rhombohedral SiAs₂Te₄ [R3̄m] by HSE06 with spin–orbit coupling -> undoped carriers of each sign (300 K) 3.6e+18 per cm³, undoped carriers of each sign (600 K) 2.3e+19 per cm³, undoped carriers of each sign (900 K) 6.8e+19 per cm³